Calculated properties

## orthorhombic La-Sc compound La5Sc (space group Cmmm)
r2SCAN meta-GGA results
elastic stiffness constant C11: 38.1 GPa
elastic stiffness constant C12: 15.4 GPa
elastic stiffness constant C13: 16.1 GPa
elastic stiffness constant C22: 43.0 GPa
elastic stiffness constant C23: 15.8 GPa
elastic stiffness constant C33: 37.1 GPa

## C11b PdZr2
DFT-LDA results
remark: doubtful: the cell isn't fully relaxed
DOS near EF (about ±0.2 eV): 1.579 states/eV per atom
average vF: 2.415 10⁵ m/s

## BaCa2MgSi2O8 (space group P-3), Al on Mg's site, in the growth that favours it most
r²SCAN with HSE06 band edges results
defect formation energy of the +1 charge state for EF at the valence band edge: -3.49 eV

## orthorhombic ClO2RaSb (space group Cmcm)
r²SCAN+rVV10 results
rigidity modulus: 21 GPa
Young's modulus E: 54 GPa